* iron osmium chloride (Fe2OsCl8) (P1): r2SCAN+U+rVV10 Curie Weiss temperature -67 K